Y3RhIr2InSn2 in Amm2, orthorhombic
functional: r²SCAN
tin 5p occupation number per atom: 2.7
EF-referenced center of mass of the occupied Sn 5p partial DOS: -3.09 eV

SrPd2Bi in Pna21
functional: r²SCAN
palladium 4d occupation number per atom: 9.5
EF-referenced center of mass of the occupied Pd 4d partial DOS: -2.85 eV
bismuth 6s occupation number per atom: 1.7
EF-referenced center of mass of the occupied Bi 6s partial DOS: -11.57 eV
bismuth 6p occupation number per atom: 3.8
EF-referenced center of mass of the occupied Bi 6p partial DOS: -3.24 eV

TbRhZn in Pnma, orthorhombic
functional: r²SCAN
terbium 5d occupation number per atom: 2.2
EF-referenced center of mass of the occupied Tb 5d partial DOS: -2.52 eV
rhodium 4d occupation number per atom: 8.6
EF-referenced center of mass of the occupied Rh 4d partial DOS: -2.39 eV
zinc 3d occupation number per atom: 9.9
EF-referenced center of mass of the occupied Zn 3d partial DOS: -7.27 eV

Tl3AsS3 in R3m
functional: r²SCAN+rVV10
sulfur 3p occupation number per atom: 4.5
occupied S 3p band center relative to the valence band maximum: -2.20 eV

Th4CmO10 in I4/mmm, tetragonal
functional: r²SCAN
number of electrons in occupied 5f states per curium atom: 6.8
centroid of the occupied Cm 5f PDOS (VBM set to zero): -1.73 eV
oxygen 2p occupation number per atom: 4.7
occupied O 2p band center relative to the valence band maximum: -1.90 eV

C8H7N3OS in P2_1/c, monoclinic
functional: r²SCAN+rVV10
carbon 2p occupation number per atom: 2.5
occupied C 2p band center relative to the valence band maximum: -5.65 eV
hydrogen 1s occupation number per atom: 0.6
occupied H 1s band center relative to the valence band maximum: -5.90 eV
oxygen 2p occupation number per atom: 4.6
occupied O 2p band center relative to the valence band maximum: -3.78 eV

BaSbF6 in C2/m, monoclinic
functional: r²SCAN
fluorine 2p occupation number per atom: 5.6
occupied F 2p band center relative to the valence band maximum: -5.25 eV

Y8Si3Te4S in R-3m, rhombohedral
functional: r²SCAN+rVV10
tellurium 5p occupation number per atom: 4.6
EF-referenced center of mass of the occupied Te 5p partial DOS: -3.88 eV
sulfur 3p occupation number per atom: 4.7
EF-referenced center of mass of the occupied S 3p partial DOS: -5.01 eV